Calculated properties

When orthorhombic intermetallic TiPtGa2 (space group Cmcm) is calculated with DFT (r2SCAN), the site moments (Ti) is 0.44 μB.
When electron transport in tetragonal Ca3Al2O6 (tricalcium aluminate) (space group I4/mmm) is calculated with HSE06 with spin–orbit coupling, the Seebeck coefficient at 600 K (doping 1e+18 per cm³) is -554 μV/K, the Seebeck coefficient at 600 K (doping 1e+19 per cm³) is -359 μV/K, the Seebeck coefficient at 600 K (doping 1e+20 per cm³) is -191 μV/K and the Seebeck coefficient at 600 K (doping 1e+21 per cm³) is -78 μV/K.